{"compound": "Ag2F3H", "space_group": "P-1", "method": "r2SCAN meta-GGA", "electron density-of-states effective mass [m0]": 0.54, "conduction band effective density of states Nc at 300 K [cm^-3]": 1e+19, "E_CB2 − E_CB1 [eV]": 3.20, "mh* [m0]": 6.9, "valence band DOS mass [m0]": 9.4, "VB effective density of states at 300 K [cm^-3]": 7.2e+20}
{"compound": "rubidium protactinium iridium oxide (Rb2PaIr3O12)", "space_group": "R-3m", "method": "r2SCAN meta-GGA", "NN Ir–O separation [Å]": 1.90, "NN Pa–O separation [Å]": 2.15, "NN Rb–O separation [Å]": 3.21}
{"compound": "palmierite-type barium orthovanadate", "method": "r2SCAN meta-GGA", "min. optical phonon freq. at Γ (imag. as negative) [1/cm]": 40.88, "ε∞ (isotropic average)": 3.680, "mean long-wavelength refractive index": 1.918, "double refraction (ne − no)": 0.011}
{"compound": "lithium titanium fluoride (LiTiF5)", "space_group": "C2/c", "method": "r2SCAN meta-GGA", "valence-band hole effective mass at an angle of 8° to the reciprocal axis a* [m0]": 6.2, "hole effective mass along [010] [m0]": 8.9, "m* of holes at 8° from the c-axis [m0]": 20}
{"compound": "niobium nickel germanide (NbNiGe)", "space_group": "I4/mmm", "method": "DFT (PBEsol)", "electron-phonon resistivity at 300 K [micro-ohm cm]": 36.6}
{"compound": "Pd3Cu2In2 intermetallic", "space_group": "R-3m", "method": "r2SCAN+SOC", "computed bandgap [eV]": 0.00}
{"compound": "MgPS2Se", "space_group": "C2/m", "system": "absolute temperature 300 K", "method": "r2SCAN+rVV10", "median MFP of heat-carrying phonons [nm]": 65, "median velocity of the phonons responsible for heat conduction [km s⁻¹]": 3.1, "median relaxation time of heat-carrying phonons [ps]": 19}
{"compound": "BaN2Si", "space_group": "I-42d", "system": "biaxially strained by +2.4% in the (110) plane", "method": "DFT (PBEsol)", "min. optical phonon freq. at Γ (imag. as negative) [1/cm]": 47.70, "ε∞ (isotropic average)": 6.214, "mean long-wavelength refractive index": 2.493}
{"compound": "Rh8CoNi intermetallic", "space_group": "P2/m", "method": "PBEsol+DMFT", "largest long-lived d-shell local moment in the paramagnetic state [μ_B]": 1.203, "max. instantaneous d moment [μ_B]": 1.799, "quasi-particle mass in units of the bare band mass": 1.776}
{"compound": "SrPd2In", "space_group": "P63/mmc", "system": "+0.5% uniaxial strain along [11-20]", "method": "PET-OMat-S (machine-learned potential)", "min. optical phonon freq. at Γ (imag. as negative) [1/cm]": 37.92}
{"compound": "amorphous Ta2O5", "system": "Cu_Ta defect, site-averaged", "method": "HSE06 hybrid DFT", "remark": "this method missed its lab check; a learned potential made the glass", "vertical trap depth below the conduction band edge for q = -1 → 0 [eV]": 4.58, "unrelaxed charge transition level from E_VBM, -1 → -2 in the -1 geometry [eV]": 4.90, "vertical trap depth below the conduction band edge for q = -1 → -2 [eV]": -0.01, "unrelaxed charge transition level from E_VBM, -2 → -3 in the -2 geometry [eV]": 2.98, "vertical trap depth below the conduction band edge for q = -2 → -3 [eV]": 1.90}
{"compound": "Nb2Co2Zn intermetallic", "space_group": "P4/mbm", "method": "r2SCAN meta-GGA", "L* (CIELAB colour)": 80, "a* (CIELAB colour)": 0.00, "CIELAB b*": -1, "CIELAB chroma C*": 1}
{"compound": "Ca2PtAu", "space_group": "P21/m", "method": "r2SCAN meta-GGA", "computed bandgap [eV]": 0.00}
{"compound": "gallium arsenide (GaAs)", "method": "r2SCAN meta-GGA", "optical permittivity ε_opt": 11.64, "min. optical phonon freq. (Γ point) [1/cm]": 265, "highest zone-centre phonon wavenumber with the longitudinal-optical (LO) correction [1/cm]": 287, "measured": "electronic permittivity 10.9 (cubic)"}
{"compound": "copper ruthenium tantalum oxide (CuRuTaO6)", "space_group": "P42nm", "method": "r2SCAN shifted to the HSE06 gap", "computed absorption onset energy minus bandgap [eV]": 0.23, "photon energy hν at the 10 per micron onset of direct absorption [eV]": 1.63, "direct-transition absorption coefficient α(589 nm) [per μm]": 41, "ideal solar cell efficiency for a 0.5 μm thick absorber with direct absorption only [%]": 24.9}
{"compound": "HfCuZn2", "space_group": "Cmcm", "method": "r2SCAN meta-GGA", "average volume per atom [Å^3/atom]": 15.1}
{"compound": "MgPb3Se2Te2", "space_group": "R3m", "method": "r2SCAN meta-GGA", "a [Å]": 4.370, "cell parameter along the c axis [Å]": 43.44, "ρ [g/cm3]": 7.345, "average distance from each atom to its closest neighbor [Å]": 3.037, "shortest Se–neighbor distance in the first coordination shell [Å]": 2.839, "maximum first-shell Se–neighbour separation r_max [Å]": 3.175}
{"compound": "TlPrTe2", "space_group": "R-3m", "method": "r2SCAN+rVV10", "NN Pr–Te separation [Å]": 3.20, "NN Tl–Te separation [Å]": 3.44}
{"compound": "chalcopyrite AsGa2P", "system": "small electron polaron", "method": "r2SCAN meta-GGA", "remark": "no self-trapped carrier was found", "self-trapping energy [eV]": 0.00}
{"compound": "indium molybdenum oxide (In2MoO6)", "space_group": "P42/mnm", "system": "vanadium atom occupying an In lattice site", "method": "r2SCAN with HSE06 band edges", "remark": "further charges may be stable; Its formation energy is below zero at every Fermi level, so either the crystal takes up this defect in bulk, or a competing phase that would limit it isn't listed", "number of unpaired spins in charge state +2": 0.00, "number of unpaired spins in charge state +1": 1}
{"compound": "Sc3Pd2In intermetallic", "space_group": "P4/mmm", "method": "r2SCAN meta-GGA", "volume-normalised absorption cross-section of a small spherical particle in water over 400–700 nm [μm²/μm³]": 23, "volume-normalised absorption cross-section of a small spherical particle in water over 700–1350 nm [μm²/μm³]": 8.3}
{"compound": "S4Sn5Te", "space_group": "C2/m", "system": "positive charge carriers (holes)", "method": "r2SCAN + SOC", "remark": "The undoped crystal's own electrons and holes change the coefficient by 10 μV/K or more up to 10¹⁹ per cm³ at 300 K, up to 10¹⁹ at 600 K and up to 10²⁰ at 900 K, and the second set's often at heavier doping and lower temperature too. Those values hang on the gap, and on giving electrons and holes the same relaxation time. r2SCAN can close a real gap. HSE06 gives these bands no gap", "absolute Seebeck coefficient S(T = 300 K) at doping level N = 1e+19 cm⁻³ [uV/K]": 128, "absolute Seebeck coefficient S(T = 300 K) at doping level N = 1e+20 cm⁻³ [uV/K]": 53}
{"compound": "magnesium oxide (MgO)", "system": "Ti_Mg defect", "method": "HSE06 hybrid DFT", "total spin moment for q = +2 [μ_B]": 0, "total spin moment for q = +1 [μ_B]": 1, "total spin moment for q = 0 [μ_B]": 2}
{"compound": "LaPtZn", "space_group": "P-6m2", "method": "r2SCAN meta-GGA", "real relative permittivity (n² − k²) at 633 nm": -9.8, "imaginary part of the relative permittivity at 633 nm": 11}